Calculated properties

[r2SCAN with HSE06 band edges] Mo₂Sr₅N₇ [P1̄, #2], vacant Sr site, 2i position, fractional coordinates 0.1, 0.21, 0.42 (remark: further charges may be stable): 300 K emission peak width (FWHM) for capture of a CBM electron by the -1 charge state = 0.45 eV
[r2SCAN with HSE06 band edges] Ga₂Ca₃N₄ [C2/c, #15], vacant N site, site (0.12, 0.33, 0.02), multiplicity 8, Wyckoff letter f (remark: further charges may be stable): free-to-bound emission linewidth at 300 K (hole capture in charge state -1) = 0.49 eV
[r2SCAN with HSE06 band edges] Ta₆BaO₁₆ [Amm2, #38], vacant Ba site (remark: By its imaginary polar vibration the perfect crystal would distort at 0 K, and these numbers are for the undistorted form): 300 K emission peak width (FWHM) for capture of a CBM electron by the -1 charge state = 0.70 eV